| Compound | Space group | Functional | Remark | Total magnetic moment [μB per formula unit] |
|---|---|---|---|---|
| tetragonal niobium chromium carbide (NbCrC₂) | P4/mmm | r2SCAN meta-GGA | another spin order may be lower | 2.50 |
| orthorhombic tungsten ruthenium boride (WRuB) | Cmcm | r2SCAN meta-GGA | - | 0.00 |
| orthorhombic Ta-Ni-Ir compound TaNi₂Ir | Cmcm | r2SCAN meta-GGA | - | 0.00 |
| tetragonal barium samarium palladium oxide (BaSm₂PdO₅) | P4/mbm | r2SCAN meta-GGA | 4f moments left out | 0.00 |